Calculated properties

r2SCAN predicts that the ZrTiGeSi₃(100) surface [C2] has an adsorption energy of intact N₂ (r²SCAN) of -0.69 eV.
r2SCAN predicts that the Sr₇In₃O₂(010) surface [Cmmm] has an adsorption energy of intact N₂ (r²SCAN) of -1.03 eV.